{"formula": "β-gallium(III) oxide", "case": "pair made of a substitutional carbon impurity at the oxygen site and the lithium interstitial", "xc": "hybrid DFT (HSE06)", "remark": "the host may rearrange around C_O–Li_i(+3)", "net magnetic moment of the defect with charge +3 [μB]": 0}
{"formula": "La-Ni-Al compound La5Ni2Al3", "sg": "Cmcm", "xc": "DFT (r2SCAN)", "Drude plasma frequency [eV]": 1.92, "root-mean-square Fermi velocity [×10⁵ m/s]": 2.02, "electrical resistivity times electron MFP [×10⁻¹⁶ Ω m²]": 29.0, "minimum plasma energy ħω_p [eV]": 1.75, "largest intraband plasma frequency [eV]": 2.12, "ρλ along the most favorable axis [×10⁻¹⁶ Ω m²]": 24.2}
{"formula": "aluminum monoxycarbide", "sg": "Pna21", "case": "at 600 K", "xc": "DFT (r2SCAN)", "lattice thermal conductivity (kL) [W/(m K)]": 14, "lattice contribution to thermal conductivity in the isotopically pure limit [W/(m K)]": 14, "lattice thermal conductivity at a grain size of 100 nm [W/(m K)]": 11, "phonon thermal diffusivity [mm²/s]": 4.3, "CV per unit volume [MJ/(m³ K)]": 3.29, "heat-capacity-weighted relative anharmonic linewidth (% of phonon frequency)": 1.6}
{"formula": "silver iron indium oxide (Ag2FeInO4)", "sg": "P-3m1", "xc": "hybrid DFT (HSE06)", "optical dielectric constant": 5.34, "refractive index": 2.31, "birefringence δ": 0.125, "sub-bandgap reflectance": 0.157, "αel [Å³ per formula unit]": 15.4}
{"formula": "C2H7NO3S", "sg": "P21/c", "xc": "r2SCAN+rVV10", "electric field gradient Vzz at N [×10²¹ V/m²]": 2.55, "EFG asymmetry (N)": 0.24, "absolute value of the nuclear quadrupole coupling constant of nitrogen [MHz]": 1.26, "highest NQR transition frequency for N [MHz]": 1.02, "electric field gradient Vzz at S [×10²¹ V/m²]": -1.48, "EFG asymmetry (S)": 0.68}
{"formula": "nickel germanide (Ni7Ge)", "sg": "P-6m2", "case": "+3.6% biaxial strain in the (0001) plane", "xc": "rVV10", "magnetic moment per atom [μB/atom]": 0.35}
{"formula": "ScBa2AsO6", "sg": "Fm-3m", "case": "at 300 K", "xc": "DFT (r2SCAN)", "cubic-to-harmonic force ratio in percent at classical thermal displacements": 13, "percent 4-phonon contribution to τ⁻¹ of heat-carrying phonons": 4, "off-diagonal contribution to lattice thermal conductivity in percent": 3}
{"formula": "Sc-Mg-Au-Ga compound Sc2MgAu4Ga", "sg": "R-3m", "xc": "DFT (r2SCAN)", "single-crystal elastic constant C11 [GPa]": 153, "single-crystal elastic constant C12 [GPa]": 106, "single-crystal elastic constant C13 [GPa]": 80.7, "single-crystal elastic constant C33 [GPa]": 166, "single-crystal elastic constant C44 [GPa]": 9.4, "single-crystal elastic constant C14 [GPa]": -3.7}
{"formula": "hafnium zirconium sulfide (HfZr2S6)", "case": "sheet", "xc": "hybrid DFT (HSE06)", "electron affinity [eV]": 5.01}
{"formula": "potassium barium gold hydride (KBaAu2H6)", "sg": "C2/c", "xc": "DFT (r2SCAN)", "Drude plasma frequency [eV]": 2.31, "root-mean-square Fermi velocity [×10⁵ m/s]": 3.52, "electrical resistivity times electron MFP [×10⁻¹⁶ Ω m²]": 34.8, "minimum plasma energy ħω_p [eV]": 1.34, "largest intraband plasma frequency [eV]": 3.09, "ρλ along the most favorable axis [×10⁻¹⁶ Ω m²]": 21.2}
{"formula": "cesium bismuth sulfide (CsBi2S4)", "sg": "P-1", "xc": "r2SCAN+rVV10", "cesium 5p occupation number per atom": 6.0, "centroid of the occupied Cs 5p PDOS (E_VBM = 0) [eV]": -7.90, "bismuth 6s occupation number per atom": 1.9, "centroid of the occupied Bi 6s PDOS (E_VBM = 0) [eV]": -10.11, "bismuth 6p occupation number per atom": 2.2, "sulfur 3p occupation number per atom": 4.7}
{"formula": "lanthanum manganese gallium oxide (La2MnGaO6)", "sg": "P21/c", "xc": "r2SCAN+U", "average manganese spin moment with its induced spin polarisation included [μB]": 4}
{"formula": "lanthanum platinum chloride (La6PtCl11)", "sg": "C2/m", "xc": "r2SCAN+rVV10 shifted to the HSE06 gap", "long-wavelength refractive index": 2.65, "optical dielectric constant": 7.00, "index of refraction at 589 nm": 2.17, "long-wavelength refractive-index anisotropy": 0.422, "589 nm birefringence": 0.802, "photon energy hν at the 1 per micron onset of direct absorption [eV]": 1.03}
{"formula": "Nb-Ru-Pd compound Nb2RuPd", "sg": "P4/mmm", "xc": "DFT (r2SCAN)", "interband part of Im ε(ω) at a photon energy of 3 eV": 18, "interband part of Im ε(ω) at a photon energy of 5 eV": 13}
{"formula": "NiN2Se2", "sg": "C2/m", "case": "electrons", "xc": "HSE06 + spin-orbit coupling", "maximum power factor divided by relaxation time at room temperature [×10¹⁰ W/(m K² s)]": 60, "maximum power factor divided by relaxation time at 600 K [×10¹⁰ W/(m K² s)]": 120, "maximum power factor divided by relaxation time at 900 K [×10¹⁰ W/(m K² s)]": 150}
{"formula": "Tm-Ni-Cd compound TmNi4Cd", "sg": "F-43m", "xc": "DFT (r2SCAN)", "interband part of Im ε(ω) at a photon energy of 0.5 eV": 74, "interband part of Im ε(ω) at a photon energy of 0.75 eV": 76, "interband part of Im ε(ω) at a photon energy of 1 eV": 40, "interband part of Im ε(ω) at a photon energy of 1.25 eV": 41, "interband part of Im ε(ω) at a photon energy of 1.5 eV": 32, "interband part of Im ε(ω) at a photon energy of 2 eV": 17}